First-principles data

* AgHg2PO4 [Pbam]: DFT-r2SCAN Fröhlich polaron coupling constant αe of conduction-band electrons 1.64, electron Fröhlich polaron binding energy E_pol 63.2 meV, Fröhlich polaron mass for electrons 0.491 mₑ, Fröhlich polaron coupling constant αh of valence-band holes 2.10, Fröhlich polaron binding energy for holes 81.7 meV, hole large-polaron effective mass 0.913 mₑ